Computed values

Q: What does GGA-PBE give for RuCo2PtSi4 (space group No. 166)?
A: The volume of the unit cell (hexagonal axes) is 300.9 Å³, the number of atoms in the cell is 24 and the volume per atom is 12.54 Å³.

Q: What does r²SCAN give for Au2MgSiS3Se (space group No. 8)?
A: The cell volume (16 atoms) is 357.8 Å³ and the volume per atom is 22.36 Å³.

Task: estimate the r2SCAN+D3(BJ) result for P4S5 (space group P21/m).
Answer: unit cell volume (Z = 2) 409.5 Å³

Q: What does DFT-LDA give for Cu2Ga2Ge (space group No. 164)?
A: The cell volume V is 74.62 Å³ and the number of atoms in the cell is 5.

Task: estimate the SevenNet-l3i5 (machine-learned potential) result for GdRuPdSi2 (space group I-4m2).
Answer: unit-cell volume 170.6 Å³, number of formula units Z 2 and volume per atom 17.06 Å³

Task: estimate the r²SCAN result for Li6Ba2MgO6 (space group R-3).
Answer: unit cell volume (hexagonal axes) 566.5 Å³ and number of formula units Z 3

Q: What does r²SCAN give for Na2SrHfS4 (space group No. 10)?
A: The unit cell volume (Z = 1) is 181.8 Å³.

Task: estimate the GGA-PBEsol result for Ca2PdAu (space group P21/m).
Answer: volume of the unit cell 188.0 Å³ and number of formula units Z 2

Q: What does HSE give for Ti6RuTeSe (space group No. 174)?
A: The unit cell volume is 149.4 Å³ and the number of formula units Z is 1.

Task: estimate the r²SCAN result for Al2Si2O7 (space group No. 12).
Answer: conventional cell volume (22 atoms) 215.1 Å³

Task: estimate the HSE12 result for Hg3CdSe2Te2 (space group No. 160).
Answer: unit cell volume (hexagonal axes) 769.9 Å³ and number of formula units Z 3

Task: estimate the r²SCAN result for ScAlO3 (space group No. 167).
Answer: cell volume (hexagonal axes) 282.8 Å³, number of formula units Z 6 and volume per atom 9.428 Å³

Q: What does HSEsol give for Al2Se3 (space group No. 9)?
A: The volume of the conventional unit cell is 1471 Å³ and the number of atoms in the cell is 60.

Task: estimate the GGA-PBEsol result for Ti4BO (space group No. 10).
Answer: unit cell volume (Z = 1) 76.64 Å³ and volume per atom 12.77 Å³

Q: What does r²SCAN give for Hg4Hf5N4 (space group R-3m)?
A: The unit cell volume (hexagonal axes) is 636.5 Å³ and the number of atoms in the cell is 39.

Task: estimate the PET-MAD-S 1.6+D3(BJ) (machine-learned potential) result for ordered Cs0.25K0.75F (space group No. 221).
Answer: cell volume V 168.3 Å³, number of atoms in the cell 8 and volume per atom 21.03 Å³

Q: What does PET-OMat-S (machine-learned potential) give for FeNi (space group No. 166)?
A: The cell volume (hexagonal axes, Z = 3) is 67.31 Å³.

Q: What does r²SCAN give for SrRh2B2N (space group No. 139)?
A: The conventional cell volume is 150.5 Å³ and the number of atoms in the cell is 12.

Q: What does r2SCAN+rVV10 give for Cd2Cl3F (space group No. 12)?
A: The unit cell volume (Z = 4) is 581.3 Å³.

Task: estimate the GGA-PBE result for NaB3O5 (space group No. 14).
Answer: cell volume V 1254 Å³ and number of formula units Z 12

Task: estimate the r2SCAN+rVV10 result for Pb15GdAsS15 (space group No. 166).
Answer: volume of the unit cell (hexagonal axes) 2519 Å³, number of formula units Z 3 and volume per atom 26.24 Å³

Q: What does r²SCAN give for Ge3SeTe2 (space group No. 139)?
A: The cell volume is 301.9 Å³ and the number of atoms in the cell is 12.

Task: estimate the GGA-PBEsol result for hcp Ni (space group No. 194).
Answer: cell volume V 20.79 Å³, number of atoms in the cell 2 and volume per atom 10.39 Å³

Q: What does r²SCAN give for Re2Os5B4 (space group No. 166)?
A: The unit cell volume (hexagonal axes) is 377.5 Å³ and the number of atoms in the cell is 33.